Calculated properties

At the r²SCAN level, MgPbSn2Te4 (P2/m) shows a cell parameter a of 7.718 angstrom, a b-axis length of 4.478 angstrom, a cell length c of 7.771 angstrom, a ρ of 6.419 g/cm³, a mean nearest-neighbor separation of 3.113 angstrom and a β angle of the conventional unit cell of 109.4 °.

According to r²SCAN, PdPtNi2GeSi (P4mm) has a cell parameter a of 3.576 angstrom, a cell length c of 6.124 angstrom, a ρ of 11.02 g/cm³, a mean nearest-neighbor separation of 2.345 angstrom, a shortest Pt–neighbor distance in the first coordination shell of 2.464 angstrom and a longest Pt–X distance (X = first-shell neighbor) of 3.036 angstrom.